CdHfN2 in R-3m by r2SCAN+rVV10 => unit cell volume (hexagonal axes, 12 atoms) 150.7 Å³
Zr2Sn in P4/nmm by r2SCAN+D3(BJ)-ATM+SOC => conventional cell volume (Z = 2) 136.4 Å³, volume per atom 22.73 Å³
Al1 Pt6 Ti1 in P4/mmm by HSE06 hybrid DFT => cell volume V (Z = 1) 118.1 Å³
Pt2Si in I4/mmm by WC => unit cell volume (Z = 2) 92.64 Å³
Al5 Cu1 in P-3m1 by DFT (PBEsol) => volume of the unit cell (12 atoms) 183.5 Å³
As1 Cu1 In2 Se2 in I-4m2 by vdW-DF2 => unit cell volume 353.8 Å³, number of atoms in the cell 12
Cr1 Ge2 S3 in Immm by SevenNet-l3i5 (machine-learned potential) (remark: doubtful: it relaxed to a cell whose proportions differ from the given one's by over 8%) => unit cell volume (12 atoms) 222.1 Å³
L12 Pd3Fe by r2SCAN meta-GGA => unit cell volume 57.67 Å³, number of formula units Z 1, volume per atom 14.42 Å³